Calculations on orthorhombic Ni₃Pt in Pmmm with r²SCAN yield a local magnetic moment on Pt of 0.37 μB. Calculations on tetragonal Ba₄AuZn in P4/mmm with r2SCAN+rVV10 yield a local magnetic moment on Au of 0.04 μB and a local magnetic moment on Zn of 0.06 μB. Calculations on Sr3CrP3 in Cmce with r2SCAN+rVV10 yield a local magnetic moment on Cr of 2.70 μB. Calculations on orthorhombic Mn₅Co₆Si in Immm with r²SCAN yield a local magnetic moment on Si of -0.10 μB. Calculations on tetragonal FeNi₁₂In₃ in P4/mmm with r²SCAN yield a local magnetic moment on Fe of 3.19 μB. Calculations on triclinic CsCo(SeO₄)₂ in P1̄ with r2SCAN+U yield a local magnetic moment on Co of 3.07 μB. With r²SCAN, we obtain for tetragonal Na₂HfReO₆ in I4/m a local magnetic moment on Re of 0.15 μB. Calculations on cubic Gd₃Ru₄Ge₁₃ in Pm3̄n with r²SCAN yield a local magnetic moment on Ru of -0.02 μB. With r2SCAN+rVV10, we obtain for triclinic C₁₁H₈Cl₂CuN₂O in P1̄ a local magnetic moment on Cu of 0.60 μB.